Calculated properties

Q: What does r²SCAN+U+rVV10 give for Rh$_2$NiF$_{11}$ in Iba2?
A: The in-plane hole effective mass is 9.3 m_0, the valence-band density-of-states effective mass is 10 m_0, the effective DOS N$_v$ (T = 300 K) is 8.1e+20 cm^-3, the VB1–VB2 splitting in the spin channel of the VBM is 0.00 eV and the absolute energy difference between the majority- and minority-spin VBMs is 0.41 eV.